Simulation summary

Tl4In2Se5 (P31m), (2-1-13) surface | r2SCAN+rVV10 (remark: perhaps lowered by a distortion) | surface energy γ: 0.41 J/m^2
ordered ZnSnSb₀.₅P₁.₅ (C2, no. 5) | r2SCAN+rVV10 | distance to the convex hull: 32 meV atom⁻¹ | atomisation energy per atom: 3.15 eV/atom | ρ_calc: 4.98 g/cc | formation enthalpy with spin-orbit coupling: -0.187 eV/atom
PdZn₃ (I4/mmm, no. 139) | DFT (r2SCAN) | shear modulus: 41 GPa | elastic modulus: 111 GPa
Ti₆Pd₇Al₁₆ (Fm-3m, no. 225) | DFT (r2SCAN) | Ti RMS displacement per axis at 0 K: 0.051 Å | Pd RMS displacement per axis at 0 K: 0.036 Å | Al RMS displacement per axis at 0 K: 0.050 Å
Y₂ScN₃ (Immm, no. 71), (101) surface, outermost layer YN, subsurface ScN, from the bulk band edges | hybrid DFT (HSE06) | surface ionisation energy: 3.61 eV
Sr₃SbP (P2₁/c, no. 14) | r2SCAN+rVV10 | shear modulus: 19.6 GPa | elastic modulus: 49.5 GPa | Poisson's ratio σ: 0.26 | ρ_calc: 4.06 g/cc | inverse volume compressibility: 34.0 GPa | universal anisotropy index A^U: 0.48
CrAu₄Zn₃ (R-3m, no. 166) | DFT (r2SCAN) | Drude plasma frequency: 5.17 eV | v_F,rms: 7.63 ×10⁵ m/s | ρλ: 15.1 ×10⁻¹⁶ Ω m² | minimum plasma frequency: 4.37 eV | highest plasma frequency ω_p in any direction: 5.53 eV | resistivity × MFP along the best axis: 13.4 ×10⁻¹⁶ Ω m²
SrAg₂Si₂ (I4/mmm, no. 139) | DFT (r2SCAN) | mean vibrational wavenumber of the Sr sublattice: 121 cm⁻¹ | mean vibrational wavenumber of the Ag sublattice: 93 cm⁻¹ | mean vibrational wavenumber of the Si sublattice: 254 cm⁻¹
K3Mn2Br3Cl4 (Immm) | r2SCAN+U+rVV10 | net spin moment: 0.00 Bohr magnetons per atom
Hf2RuPdSb2 (I-42d) | DFT (r2SCAN) | static ε_r: 22.7
ordered Hf₀.₅Zr₀.₅Pd₂Zn (P4/mmm, no. 123) | DFT (r2SCAN) | formation energy from the elements: -0.67 eV/atom
copper(I) sulfate (Fddd, no. 70), V_O[0] center, O-rich | r2SCAN+rVV10 | E_f: 2.69 eV